First-principles data

Experimentally, unstrained ZnS (zincblende, F-43m) has a hole mass of 0.59 m_e (300 K). PBE+D4+U gives zinc-blende ZnS (uniaxial [110] strain of +2%, laterally clamped) a direction-averaged hole mass m<sub>h</sub> (harmonic mean) of 0.406 m0, an E<sub>strained</sub> − E<sub>unstrained</sub> of 2.727 meV atom⁻¹ and an axial stress under uniaxial loading (tensile positive) of 2.550 GPa.